Simulation summary

LDA predicts that Mg substituting for In (site 4 of 6) in In6GaPAs6 [Imm2] (1 in 12) (remark: doubtful) has a net spin magnetization integrated over the cell of 0.000 μ_B and a largest atomic spin magnetic moment of 0.000 μ_B.

HISS predicts that a neutral vacancy on the neptunium sublattice (VNp) in NpOSe [P4/nmm, No. 129] (supercell of 24 atoms) has a net spin magnetization integrated over the cell of 17.05 μ_B and a largest atomic spin magnetic moment of 2.574 μ_B.